First-principles data

Holes in K4Na2TeO6 in #14 was studied in HSE06+SOC (remark: The holes are so heavy that they may hop rather than move in bands, which the calculation assumes), where its thermopower S with 1e+18 carriers/cm³ at 600 K equals 824 uV/K, its thermopower S with 1e+19 carriers/cm³ at 600 K equals 626 uV/K, its thermopower S with 1e+20 carriers/cm³ at 600 K equals 427 uV/K and its thermopower S with 1e+21 carriers/cm³ at 600 K equals 230 uV/K.

cubic cesium cadmium trichloride in #221 was studied in GGA-PBEsol, where its Poisson's ratio (Hill) equals 0.304, its v_L (polycrystal) equals 3.711 km/s, its transverse wave speed c_T in a polycrystalline solid equals 1.971 km/s and its elastic Debye temperature θ_D equals 215.3 K.

The (100) surface of BaAg2In2 in #129 (4.8 Å thin film) was studied in GGA-PBEsol, where its density of states N(E) averaged over approximately E_F ± 0.2 eV equals 0.645 states/eV per atom.

W5Mo4 in #12 was studied in r²SCAN, where its mean Bader basin volume V_Bader of W equals 16.4 Å^3 and its mean Bader basin volume V_Bader of Mo equals 15.0 Å^3.

Within r²SCAN, LiAg2BiCl6 in #146 is found to have a volume of 24.5 Å3/atom.

Within r²SCAN, ScOF (scandium oxide fluoride) in #61 is found to have a mean Bader basin volume V_Bader of Sc of 8.3 Å^3, a mean Bader basin volume V_Bader of O of 13.0 Å^3 and a mean Bader basin volume V_Bader of F of 12.2 Å^3.

Within r²SCAN with HSE06 band edges, interstitial Ge (Ge_i) in Ga2GeSe in #122 is found to have a zero-phonon transition energy for hole capture by the q = +1 defect of 0.62 eV and an E_rel (h⁺ capture at q = +1) of 0.37 eV.

Within r²SCAN, Ta4Nb5Pt2 in #12 is found to have an unscreened plasma energy of the conduction electrons of 3.83 eV, a lowest bare plasma energy over all polarisations of 3.17 eV, a lowest plasmon energy ħω_pl of 21.69 eV, a plasmonic figure of merit −ε′/ε″ at 633 nm of 0.32, an α_s (opaque sample) of 32 % and a VLT (10 nm film) of 16 %.

Within r²SCAN, Ta4Nb2C3As3 in #15 is found to have a niobium electric field gradient (V_zz) of 1.06 ×10²¹ V/m², an electric field gradient asymmetry η at the niobium nucleus of 0.96, an absolute value of the nuclear quadrupole coupling constant of niobium of 8.18 MHz and a highest NQR transition frequency for Nb of 1.25 MHz.

Within HSE, Cs2PbAs2S6 in #164 is found to have a computed energy gap of 0.41 eV.

NiPtAg4Cu10 in #6 was studied in rev-vdW-DF2, where its density of states N(E) averaged over approximately E_F ± 0.4 eV equals 0.396 states/eV per atom.

Within r²SCAN+rVV10, C2H4O2N2 in P21/c is found to have a G of 12.6 GPa, an elastic modulus (E) of 32.1 GPa, a Poisson's ratio ν of 0.27, a density ρ of 1.71 g/cm3, a bulk modulus of 18.9 GPa and a universal anisotropy index A^U of 5.1.

Within r²SCAN, LaRuPdGe2 in #119 is found to have an elastic constant C11 of 204 GPa, an elastic constant C12 of 90.2 GPa, an elastic constant C13 of 88.5 GPa, an elastic constant C33 of 153 GPa, an elastic constant C44 of 76.8 GPa and an elastic constant C66 of 91.7 GPa.

TlHgCl3 in #62 was studied in RPBE (remark: it relaxed far from the starting structure), where its enthalpy of formation equals -0.79 eV/atom.

Within GGA-PBEsol, chalcopyrite magnesium silicon diphosphide (uniaxially strained by -1% along [110]) is found to have a wavenumber of the lowest-lying optical phonon at the Brillouin zone centre (negative if imaginary) of 112.8 cm^-1.

Within HSE06+SOC, holes in Sn3TeS8 in #166 is found to have a maximum PF/τ at 300 K of 23 ×10¹⁰ W/(m K² s), a maximum PF/τ at 600 K of 40 ×10¹⁰ W/(m K² s) and a maximum PF/τ at 900 K of 51 ×10¹⁰ W/(m K² s).